Simulation summary

hybrid DFT (HSE06) gives ilmenite-type manganese metastannate (remark: not the ground state) a volume of the conventional unit cell (hexagonal axes, Z = 6) of 361.3 Å³.
hybrid DFT (HSE06) gives LiFeF6 [P312] a volume of the conventional unit cell (Z = 1) of 92.19 Å³ and a volume per atom of 11.52 Å³.
SevenNet-l3i5 (machine-learned potential) predicts that ScGaAl₂O₆ [#146] has a unit-cell volume (hexagonal axes, Z = 3) of 292.1 Å³ and a volume per atom of 9.738 Å³.
LAK predicts that GeBiSbS4 [I-4m2] has a unit cell volume of 355.1 Å³ and a number of atoms in the cell of 14.
DFT (r2SCAN) predicts that SrZrSO₆ [#149] has a cell volume V (Z = 1) of 117.8 Å³ and a volume per atom of 13.09 Å³.
SevenNet-0 (machine-learned potential) predicts that SrNiGeN [#129] has a unit cell volume of 132.5 Å³ and a number of atoms in the cell of 8.
DFT (PBE) gives tetragonal zircon BiVO4 [I41/amd] a volume of the unit cell of 354.1 Å³ and a number of formula units Z of 4.
optB86b-vdW gives platinum ditelluride [#164] a unit cell volume of 75.09 Å³ and a number of formula units Z of 1.
DFT (r2SCAN) gives ScAlSi2O7 [C2] a unit cell volume (Z = 2) of 229.5 Å³.
DFT (r2SCAN) gives Sc₇Hf₁₆VN₁₆ [#69] a unit cell volume (160 atoms) of 2219 Å³.
DFT (r2SCAN) predicts that Sn₅As₆ [#164] has a volume of the unit cell of 288.6 Å³, a number of atoms in the cell of 11 and a volume per atom of 26.24 Å³.
DFT (PBE) gives In₂Ag₄Cl₅Br [#156] a cell volume V (12 atoms) of 389.3 Å³ and a volume per atom of 32.44 Å³.
DFT (PBEsol) gives LiCaGa₂ [#216] a unit cell volume (16 atoms) of 301.2 Å³.
PET-MAD-S 1.6 (machine-learned potential) predicts that V₃Te₄ [#176] has a unit cell volume of 326.9 Å³ and a number of formula units Z of 2.
DFT (r2SCAN) predicts that CsGdF₄ [#11] has a unit cell volume (Z = 2) of 231.6 Å³.
DFT (LDA) predicts that Rh₃Cd₂In [#123] has a unit-cell volume (6 atoms) of 94.09 Å³ and a volume per atom of 15.68 Å³.
r2SCAN+SOC predicts that Ir₂InGa [#123] has a volume of the unit cell of 61.28 Å³ and a number of atoms in the cell of 4.
DFT (PBEsol) gives SiGe [R-3m] a volume of the conventional unit cell (hexagonal axes) of 512.3 Å³ and a number of atoms in the cell of 24.
PET-MAD-S 1.6 (machine-learned potential) gives Na₂RbAsF₆ [#225] a cell volume (Z = 4) of 779.7 Å³ and a volume per atom of 19.49 Å³.
PBE+U predicts that brownmillerite tetracalcium aluminoferrite has a volume of the conventional unit cell of 443.5 Å³ and a number of formula units Z of 4.
DFT (LDA) gives AgAlC2O6 [R-3] a volume of the conventional unit cell (hexagonal axes) of 290.3 Å³ and a number of atoms in the cell of 30.
DFT (r2SCAN) gives RuCu₂ [#225] a cell volume V (Z = 4) of 185.4 Å³.
DFT (PBEsol) predicts that GaB2N3 [P3m1] has a unit cell volume of 45.62 Å³ and a number of formula units Z of 1.
DFT (PBE) gives TiIr2NiSi4 [Pm] a unit cell volume (Z = 1) of 113.8 Å³.